Simulation summary

amorphous C39Si31N30 at 3.157 g/cm³; r2SCAN+rVV10 (remark: a learned potential made the glass); pressure 9.3 GPa
BCNH glass (atomic ratio B:C:N:H = 60:17:15:8, 2.468 g/cm3); r2SCAN+rVV10 (remark: a learned potential made the glass); pressure 3.7 GPa
C0.85B0.15 glass (3.274 g/cm3); r2SCAN+rVV10 (remark: a learned potential made the glass; the glass is under strong stress); pressure 25.4 GPa
silicon-boron-carbon glass (20 at.% Si, 72 at.% B and 8 at.% C, 2.234 g/cm3); r2SCAN+rVV10 (remark: a learned potential made the glass); pressure -7.1 GPa
amorphous H50B20N18C12 at 1.810 g/cm³; r2SCAN+rVV10 (remark: a learned potential made the glass; the glass is under strong stress); pressure 10.6 GPa